{"compound": "Sr2RhRuO6", "space_group": "R-3", "system": "at 300 K", "method": "r2SCAN", "wavenumber below which vibrational modes carry 50% of the heat current [cm⁻¹]": 114, "wavenumber below which vibrational modes carry 90% of the heat current [cm⁻¹]": 559}
{"compound": "AgCd2InSe4", "space_group": "I-42m", "system": "F at the Se position (F_{Se})", "method": "r2SCAN+rVV10 with HSE06 band edges", "remark": "further charges may be stable", "(+/-) CTL above the VBM [eV]": 1.18, "(+/-) CTL below the CBM [eV]": 0.02}
{"compound": "TlGeI3", "space_group": "Pnma", "method": "r2SCAN+rVV10", "energy separation ΔE to the next valence band [eV]": 0.02}
{"compound": "Ti4CoRh3", "space_group": "P4/mmm", "method": "r2SCAN", "Ti 3d projected DOS at the Fermi level (states/eV per Ti atom)": 1.21, "Co 3d projected DOS at the Fermi level (states/eV per Co atom)": 0.24, "Rh 4d projected DOS at the Fermi level (states/eV per Rh atom)": 0.46}
{"compound": "Ti2ZnSb3", "space_group": "P42/nmc", "method": "r2SCAN", "volume per atom [A^3/atom]": 20.3}
{"compound": "C15H12N6OPbS2", "space_group": "P-1", "method": "r2SCAN+rVV10", "effective mass of electrons [m_e]": 4.00}
{"compound": "NiPt", "space_group": "I4/mmm", "method": "r2SCAN", "elastic stiffness constant C11 [GPa]": 331, "elastic stiffness constant C12 [GPa]": 191, "elastic stiffness constant C13 [GPa]": 194, "elastic stiffness constant C33 [GPa]": 315, "elastic stiffness constant C44 [GPa]": 116, "elastic stiffness constant C66 [GPa]": 122}
{"compound": "TiW", "space_group": "Cmmm", "method": "r2SCAN", "mass density [g cm⁻³]": 12}
{"compound": "VSe (vanadium monoselenide)", "space_group": "P63/mmc", "system": "-0.8% biaxial strain in the (0001) plane", "method": "LDA+SOC", "remark": "not the ground state", "magnetic moment per atom [μB/atom]": 1.14}
{"compound": "ordered BaSi0.5Ge0.5O3", "space_group": "P21", "method": "r2SCAN", "remark": "doubtful: this method may have relaxed the cell to another structure than the given one", "lowest q = 0 optical phonon frequency ν_opt (minus sign if imaginary) [cm⁻¹]": 47.63}
{"compound": "TiVMo3", "space_group": "Cmcm", "method": "r2SCAN", "volume-normalised absorption cross-section of a small spherical particle in water over 400–700 nm [μm²/μm³]": 10, "volume-normalised absorption cross-section of a small spherical particle in water over 700–1350 nm [μm²/μm³]": 3.4}
{"compound": "K2TeClF5", "space_group": "P21/c", "method": "r2SCAN shifted to the HSE06 gap", "RI (589 nm, ⊥ bc plane)": 1.52, "real part of the refractive index for E ∥ b at 589 nm": 1.57, "index of refraction along c at a wavelength of 589 nm": 1.60}
{"compound": "Tl2InVCl6", "space_group": "P-1", "method": "r2SCAN+U+rVV10", "nearest-neighbour V–Cl distance [Å]": 2.39, "nearest-neighbour In–Cl distance [Å]": 3.03, "nearest-neighbour Tl–Cl distance [Å]": 3.20}
{"compound": "SrRhGe", "space_group": "P4/nmm", "method": "r2SCAN+rVV10", "real part of the relative permittivity at 633 nm": -3.6, "ε_2 at 633 nm": 13}
{"compound": "BaTi(PO4)2", "space_group": "P-3m1", "method": "r2SCAN", "magnetic moment per atom [μB/atom]": 0.00}
{"compound": "Tl2PuBr6", "space_group": "P21/c", "method": "r2SCAN+U", "EFG tensor eigenvalue V_zz for Tl [×10²¹ V/m²]": -3.64, "electric field gradient asymmetry η at the thallium nucleus": 0.40}